{"formula": "triclinic BiSe2Cl4", "sg": "P-1, no. 2", "xc": "r2SCAN+D3(BJ)", "cell volume V [Å³]": 418.7, "number of formula units Z": 2}
{"formula": "trigonal GeSi3", "sg": "P3m1, no. 156", "xc": "PBEsol", "cell volume V [Å³]": 82.36, "number of atoms in the cell": 4}
{"formula": "monoclinic Ga2GeSiO7", "sg": "Cm, no. 8", "xc": "PBEsol", "cell volume V (22 atoms) [Å³]": 238.9}
{"formula": "Bh-ordered CoPt", "xc": "MACE-MPA-0 (machine-learned potential)", "cell volume V (Z = 1) [Å³]": 27.42, "volume per atom [Å³]": 13.71}
{"formula": "monoclinic LaMnTeO6", "sg": "Cc, no. 9", "xc": "PBE+U", "cell volume V [Å³]": 502.2, "number of atoms in the cell": 36, "volume per atom [Å³]": 13.95}
{"formula": "tetragonal ZnHgS2 (zinc mercury sulfide)", "sg": "P-4m2, no. 115", "xc": "PET-MAD-S 1.6+D3(BJ) (machine-learned potential)", "cell volume V [Å³]": 89.03, "number of formula units Z": 1}
{"formula": "monoclinic YAlSc2In2N6", "sg": "C2, no. 5", "xc": "PET-MAD-S 1.6 (machine-learned potential)", "cell volume V (24 atoms) [Å³]": 283.4}
{"formula": "rhombohedral Ru4Pb3Si (ruthenium lead silicide)", "sg": "R3, no. 146", "xc": "r2SCAN", "cell volume V (hexagonal axes) [Å³]": 424.9, "number of atoms in the cell": 24}
{"formula": "tetragonal Fe5Co2MnNi2 intermetallic", "sg": "P4/mmm, no. 123", "xc": "MEAM (force field)", "cell volume V [Å³]": 116.7, "number of atoms in the cell": 10}
{"formula": "cubic CrAu3 intermetallic", "sg": "Pm-3m, no. 221", "xc": "SevenNet-l3i5 (machine-learned potential)", "cell volume V (Z = 1) [Å³]": 70.23}
{"formula": "tetragonal IrNi2Ge2Si", "sg": "P4mm, no. 99", "xc": "r2SCAN+rVV10", "cell volume V [Å³]": 81.23, "number of formula units Z": 1}
{"formula": "tetragonal CaSbBr", "sg": "P4/nmm, no. 129", "xc": "r2SCAN+rVV10", "cell volume V (6 atoms) [Å³]": 163.7}
{"formula": "monoclinic Cu2CdSiSeTe3", "sg": "Cm, no. 8", "xc": "BEEF-vdW", "cell volume V [Å³]": 447.9, "number of atoms in the cell": 16}
{"formula": "hexagonal AgScO2 (silver scandium oxide)", "sg": "P6_3/mmc, no. 194", "xc": "r2SCAN", "cell volume V [Å³]": 110.2, "number of formula units Z": 2}
{"formula": "orthorhombic IrSbS", "sg": "Pca2_1, no. 29", "xc": "HSE06", "cell volume V (12 atoms) [Å³]": 220.2, "volume per atom [Å³]": 18.35}
{"formula": "Nb7Mo", "sg": "P4/mmm", "xc": "PBEsol", "cell volume V [Å³]": 137.4, "number of formula units Z": 1}
{"formula": "monoclinic KNaV2O6 (potassium sodium vanadium oxide)", "sg": "C2/c, no. 15", "xc": "r2SCAN+U", "cell volume V (40 atoms) [Å³]": 594.4}
{"formula": "tetragonal RbAlO2 (rubidium aluminum oxide)", "sg": "I-42d, no. 122", "xc": "N12", "cell volume V (Z = 4) [Å³]": 243.8}
{"formula": "cubic MnFe3N4 (manganese iron nitride)", "sg": "P-43m, no. 215", "xc": "r2SCAN", "cell volume V (8 atoms) [Å³]": 86.96}
{"formula": "tetragonal CrTaO4 (chromium tantalum oxide)", "sg": "P-42_1m, no. 113", "xc": "r2SCAN", "cell volume V (Z = 4) [Å³]": 260.6, "volume per atom [Å³]": 10.86}
{"formula": "beta-MnS", "sg": "F-43m", "xc": "r2SCAN", "cell volume V (Z = 4) [Å³]": 170.2, "volume per atom [Å³]": 21.27}
{"formula": "hexagonal SrZnGa intermetallic", "sg": "P6_3/mmc, no. 194", "xc": "r2SCAN", "cell volume V (Z = 2) [Å³]": 149.7, "volume per atom [Å³]": 24.95}
{"formula": "monoclinic Ca3Y3As2PS3", "sg": "Cm, no. 8", "xc": "PET-MAD-S 1.6 (machine-learned potential)", "cell volume V (24 atoms) [Å³]": 578.6, "volume per atom [Å³]": 24.11}
{"formula": "tetragonal K2ZnF2Cl2", "sg": "I4/mmm, no. 139", "xc": "PET-MAD-S 1.6 (machine-learned potential)", "cell volume V (14 atoms) [Å³]": 324.7}